Simulation summary

When monoclinic Cu$_2$KH$_3$S$_2$O$_{10}$ (C2/m) is calculated with r²SCAN, the largest altermagnetic splitting is 0.18 eV, the mean altermagnetic splitting is 0.031 eV and the lead of the best altermagnetic order over the best other is 0.2 meV per magnetic atom.